cuprite dicopper oxide, nitrogen dopant on an oxygen site next to a nitrogen dopant on an oxygen site (N_O–N_O) by HSE06 -> net spin magnetic moment m_s at defect charge -1 1 Bohr magnetons, net spin magnetic moment m_s at defect charge -2 0 Bohr magnetons